Calculated properties

r2SCAN+rVV10 run on AgAl3As2Te2 in No. 115, (114) surface plane, top layer AlAsTe, then AgAl finished: displacement of surface arsenic atoms away from the middle of the slab = 0.07 Å, displacement of surface tellurium atoms away from the middle of the slab = 0.54 Å, displacement of surface aluminum atoms away from the middle of the slab = -0.61 Å
DFT-r2SCAN run on Sr2FeCo3Si4 in No. 8 finished: calculated bandgap = 0.00 eV
DFT-HSE06 run on Bi14WO24 in No. 1 finished: calculated bandgap = 3.80 eV
DFT-r2SCAN run on HfNiGa in P-62m finished: C11 = 280 GPa, C12 = 86.5 GPa, C13 = 127 GPa, C33 = 228 GPa, C44 = 118 GPa
DFT-r2SCAN run on Sn2TiO4 in P-3m1 finished: hole effective mass (harmonic mean over directions) = 1.522 m_0
DFT-r2SCAN run on CoNi2Zn3 in No. 65 finished: DOS at EF = 0.32 per eV per atom
PBEsol+SOC run on Ir4Co in No. 166, (0001) surface plane, 10.8 Å thick finished: density of states N(E) averaged over approximately EF ± 0.2 eV = 1.254 states/eV per atom, max. atomic spin moment ms = 1.465 Bohr magnetons, largest magnitude of the atomic orbital moment μL = 0.095 Bohr magnetons
DFT-r2SCAN run on KSi2N3 in Cmc21 finished: average on-site force constant of K = 109 N/m, average on-site force constant of Si = 535 N/m, average on-site force constant of N = 387 N/m
DFT-r2SCAN run on AgAu4ZnAl2 in No. 166 finished: L* (CIELAB colour) = 87, a* (CIELAB colour) = 1, b* = -2, chroma in the CIE L*a*b* colour space = 2
DFT-HSE06 run on Na16PtSn4Te12 in No. 197 finished: formation energy = -0.81 eV per atom
r2SCAN with HSE06 band edges run on Mg3As2 in Ia-3, C on As's site, site 8a at 0 0 0, in the growth that favours it most (remark: further charges may be stable) finished: ΔEf(q = +1) with the Fermi energy at the VBM = 3.27 eV, ΔEf(q = 0) with the Fermi energy at the VBM = 2.33 eV, ΔEf(q = -1) with the Fermi energy at the VBM = 2.57 eV
r2SCAN+rVV10 run on Hg2GeSe4 in No. 82 finished: cv at 298 K = 0.212 J/(g K)
DFT-r2SCAN run on Ba3Zn4In2 in No. 12 finished: Vzz at the In nucleus = 7.58 ×10²¹ V/m², quadrupole asymmetry parameter for indium = 1, modulus of the indium nuclear quadrupole coupling e²Qq/h = 142 MHz, highest ν_NQR(In) = 21.6 MHz
MS-PBEl run on CsRb3K2As2 in No. 156, +1% axial strain in the [0001] direction finished: calculated lowest direct bandgap = 0.534 eV
DFT-r2SCAN run on La2IrIn in No. 123 finished: hyperbolic bandwidth = 0.00 eV, average interband ε₂ between 800 and 2500 nm = 39
DFT-r2SCAN run on InS in No. 58, [010]–[001] shear strain: +1.5% finished: CBM effective mass = 0.37 m_0 [experiment: unstrained InS (orthorhombic, Pnnm): electron mass = 0.4 m_e]
the study of a defect (r2SCAN+rVV10, against HSE06's band edges) run on As2O3 in No. 4, magnesium interstitial defect finished: defect formation enthalpy at mid-gap EF under the growth conditions most favourable to the defect = 3.83 eV, energy to form the interstitial from its elemental reservoir at a mid-gap Fermi level = -0.64 eV
BEEF-vdW run on HfZrIn in No. 129, -3.6% (110) biaxial strain finished: average volume per atom = 22.3 Å^3/atom
r2SCAN+U run on Cr2Si5O12 in No. 65 finished: maximum magnetic moment on an individual atom = 2.92 Bohr magnetons, net magnetization = 0.00 T, energy gain of the FM state over the most stable alternative spin configuration = -167 meV per magnetic atom
HSEsol run on Pt2CuIn in No. 225 finished: minimum optical phonon frequency ω_min at the Γ point (imaginary modes negative) = 98.16 cm⁻¹
r2SCAN+U+rVV10 run on Cs3Hg2MnCl9 in R-3m finished: energy separation to the next valence band of the same spin = 0.05 eV
r2SCAN+rVV10 run on cubic N2O4 finished: density of states effective mass for electrons = 13 m_0, electron effective density of states (Nc) at 300 K = 1.2e+21 cm^-3, energy difference between the first and second conduction bands = 0.00 eV, effective mass of a hole (m*h) = 2.6 m_0, density of states effective mass of holes = 4.4 m_0, effective density of states for holes at T = 300 K = 2.3e+20 cm^-3
DFT-r2SCAN run on Sc2TiRu5Si2 in No. 127 finished: mean net atomic charge of Sc from Bader analysis = 1.63 e, mean net atomic charge of Ti from Bader analysis = 1.41 e, mean net atomic charge of Ru from Bader analysis = -1.21 e, mean net atomic charge of Si from Bader analysis = 0.69 e
DFT-r2SCAN run on AuZn2 in No. 62 finished: Im ε_inter at ħω = 0.5 eV = 112, Im ε_inter at ħω = 0.75 eV = 48, Im ε_inter at ħω = 1 eV = 22, Im ε_inter at ħω = 1.25 eV = 14, Im ε_inter at ħω = 1.5 eV = 11, Im ε_inter at ħω = 2 eV = 13
r2SCAN+rVV10 run on Y4CuTe3 in No. 65 finished: Y 4d electron count per atom (filled states) = 2.2, centre of gravity of the occupied Y 4d states with respect to the Fermi energy = -2.49 eV, Cu 3d electron count per atom (filled states) = 9.7, centre of gravity of the occupied Cu 3d states with respect to the Fermi energy = -3.13 eV, Te 5s electron count per atom (filled states) = 1.6, centre of gravity of the occupied Te 5s states with respect to the Fermi energy = -12.39 eV
r2SCAN+rVV10 run on KPbInCl6 in No. 163 finished: In 5s-band center vs. VBM (occupied states) = -6.22 eV, In 5p electron count per atom (filled states) = 1.4, Cl 3p electron count per atom (filled states) = 5.5, Cl 3p-band center vs. VBM (occupied states) = -1.56 eV
DFT-r2SCAN run on Rb2Cd2Si2O7 in No. 162 finished: mean net atomic charge of Rb from Bader analysis = 0.84 e, mean net atomic charge of Cd from Bader analysis = 1.36 e, mean net atomic charge of Si from Bader analysis = 3.29 e, mean net atomic charge of O from Bader analysis = -1.57 e
a dielectric-dependent hybrid with spin–orbit coupling run on SrZrO3/PbZrO3 heterostructure on BiSc0.25In0.75O3(001) (remark: this method failed a lab check: barrier for electrons) finished: conduction band offset (PbZrO3 relative to SrZrO3) = -1.094 eV
DFT-r2SCAN run on La2Ir4SbAs3 in P-4m2 finished: ρ × λ (worst axis) = 25.9 ×10⁻¹⁶ Ω m²
DFT-r2SCAN run on Y2Sc3Se6 in No. 12 finished: Bader volume averaged over Y sites = 15.4 Å³, Bader volume averaged over Sc sites = 11.4 Å³, Bader volume averaged over Se sites = 32.2 Å³
r2SCAN, harmonic run on CdHfO3 in Pnma finished: r2SCAN-calculated lowest optical vibrational frequency at Γ (minus sign for imaginary modes) = 37 cm⁻¹, ω_max(Γ) (r2SCAN, no LO-TO splitting) = 775 cm⁻¹, lowest cell-doubling phonon frequency (r2SCAN, negative if imaginary) = 43 cm⁻¹, softest unstable phonon frequency calculated with the r2SCAN functional (negative, or 0 if there is none) = 0 cm⁻¹, maximum phonon frequency (r2SCAN) = 775 cm⁻¹, first moment of the normalized r2SCAN phonon density of states = 299 cm⁻¹
DFT-PBEsol run on Hf3W in No. 71, lattice parameters set to Ta3W values finished: bulk modulus B0 = 213 GPa